Simulation summary

r2SCAN predicts that orthorhombic Ir3Pr2Ge5 (Ibam) (remark: 4f moments left out) has a total magnetic moment per atom of 0.00 μ_B/atom.